When MgHfZn2 (Fm-3m) is calculated with LDA, the unit cell volume (Z = 4) is 258.5 Å³. When Zn3PbO4 (R3m) is calculated with rev-vdW-DF2, the unit cell volume (hexagonal axes, 24 atoms) is 327.1 Å³ and the volume per atom is 13.63 Å³. We ran rev-vdW-DF2 on Ba2TeSeS2 (Pm) and found that its unit cell volume is 188.5 Å³, its number of atoms in the cell is 6 and its volume per atom is 31.42 Å³. We ran r²SCAN on K2PbBi2 (Ibam) and found that its unit cell volume (20 atoms) is 880.1 Å³.